Computed values

Task: estimate the r²SCAN result for orthorhombic Y$_2$ScInN$_4$ (space group Cmmm).
Answer: lowest optical phonon frequency at Γ (imaginary shown as negative) 88.89 cm^-1

Q: What does rev-vdW-DF2 give for SrAu2Te2 (space group P-3m1)?
A: The lowest optical phonon frequency at Γ (imaginary shown as negative) is 32.33 cm^-1.

Q: What does PET-MAD-S 1.6 (machine-learned potential) give for monoclinic Na$_2$NiZnO$_4$ (space group P2/m) (+1.2% uniaxial strain along [100])?
A: The lowest optical phonon frequency at Γ (imaginary shown as negative) is 134.2 cm^-1.

Q: What does r2SCAN+rVV10 give for Sn3Te4 (space group R-3m)?
A: The lowest optical phonon frequency at Γ (imaginary shown as negative) is 26.01 cm^-1.

Q: What does r²SCAN give for monoclinic CaGe$_4$O$_9$ (space group C2)?
A: The lowest optical phonon frequency at Γ (imaginary shown as negative) is 102.1 cm^-1, the one-third of the trace of the high-frequency dielectric tensor is 3.275 and the orientationally averaged refractive index in the long-wavelength limit is 1.810.

Task: estimate the GGA-PBEsol result for In2HfZn3 (space group P4/mmm).
Answer: lowest optical phonon frequency at Γ (imaginary shown as negative) 51.12 cm^-1

Task: estimate the r²SCAN result for tetragonal Ti$_2$Co (space group I4/mmm) (at 8 GPa).
Answer: lowest optical phonon frequency at Γ (imaginary shown as negative) 225.1 cm^-1

Task: estimate the r²SCAN result for monoclinic La$_2$Fe$_2$Al$_2$C (space group C2/m) (-0.8% biaxial strain in the (001) plane).
Answer: lowest optical phonon frequency at Γ (imaginary shown as negative) 105.0 cm^-1

Q: What does PBE0 give for M-YTaO$_4$ (space group C2/c) (+2% uniaxial strain along [100])?
A: The lowest optical phonon frequency at Γ (imaginary shown as negative) is 106.1 cm^-1.

Task: estimate the r²SCAN result for monoclinic CdH$_4$O$_2$Br$_2$ (space group C2/m) (on the lattice of MgH4O2Br2).
Answer: lowest optical phonon frequency at Γ (imaginary shown as negative) -128.8 cm^-1, one-third of the trace of the high-frequency dielectric tensor 2.827 and orientationally averaged refractive index in the long-wavelength limit 1.681

Task: estimate the HSE result for orthorhombic Hf$_3$TiIr$_4$ (space group Imm2) (-1.5% biaxial strain in the (100) plane).
Answer: lowest optical phonon frequency at Γ (imaginary shown as negative) 41.25 cm^-1

Task: estimate the r²SCAN result for Al2InP3 (space group P6322) (-3.6% biaxial strain in the (10-10) plane, other dimensions held) (remark: doubtful).
Answer: lowest optical phonon frequency at Γ (imaginary shown as negative) 46.62 cm^-1

Q: What does GGA-PBEsol give for cubic MgCu$_4$In (space group F-43m)?
A: The lowest optical phonon frequency at Γ (imaginary shown as negative) is 93.64 cm^-1.

Task: estimate the DFT-LDA result for LiTlCl2 (space group Cmcm).
Answer: lowest optical phonon frequency at Γ (imaginary shown as negative) -29.26 cm^-1

Task: estimate the r²SCAN result for tetragonal BaCo$_2$Si$_2$ (space group I4/mmm).
Answer: lowest optical phonon frequency at Γ (imaginary shown as negative) 112.7 cm^-1

Task: estimate the PET-OMat-S (machine-learned potential) result for TiMo2SiN2 (space group P4mm).
Answer: lowest optical phonon frequency at Γ (imaginary shown as negative) -42.73 cm^-1

Task: estimate the r²SCAN result for tetragonal AgBiF$_4$ (space group I4$_1$/amd) (+2.4% biaxial strain in the (001) plane).
Answer: lowest optical phonon frequency at Γ (imaginary shown as negative) 34.68 cm^-1

Q: What does GGA-PBEsol give for NiAs-type CoS (space group P63/mmc)?
A: The lowest optical phonon frequency at Γ (imaginary shown as negative) is 87.64 cm^-1.

Task: estimate the GGA-PBEsol result for trigonal InGa$_5$P$_3$Sb$_3$ (space group P3m1).
Answer: lowest optical phonon frequency at Γ (imaginary shown as negative) 24.70 cm^-1

Q: What does PET-OMat-S+D3(BJ) (machine-learned potential) give for hexagonal Xe (space group P6$_3$/mmc) (at 4.5 GPa)?
A: The lowest optical phonon frequency at Γ (imaginary shown as negative) is 43.16 cm^-1.

Task: estimate the MACE-MPA-0 (machine-learned potential) result for rhombohedral MgHgO$_2$ (space group R-3m).
Answer: lowest optical phonon frequency at Γ (imaginary shown as negative) 133.2 cm^-1

Q: What does PET-MAD-S 1.6 (machine-learned potential) give for tetragonal ScRhGaAl$_4$ (space group P4/mmm)?
A: The lowest optical phonon frequency at Γ (imaginary shown as negative) is 137.3 cm^-1.

Task: estimate the GGA-PBEsol result for tetragonal Ga$_3$P$_2$As (space group I-4m2) (-3% biaxial strain in the (001) plane, other dimensions held).
Answer: lowest optical phonon frequency at Γ (imaginary shown as negative) 72.35 cm^-1

Task: estimate the PET-OMAD-S (machine-learned potential) result for tetragonal HgCd$_3$Te$_4$ (space group I-42m).
Answer: lowest optical phonon frequency at Γ (imaginary shown as negative) 25.53 cm^-1